Simulation summary

CoPS in P2<sub>1</sub>/c / HSE06 hybrid DFT / shortest Co–X distance (X any atom): 2.212 Å